K5AgI4 (I4/mmm), temperature: 300, carriers: holes, doping: 19 | AMSET in r2SCAN with spin-orbit coupling | p-type Seebeck coefficient S (10¹⁹ cm⁻³, 300 K, AMSET) 406 μV K⁻¹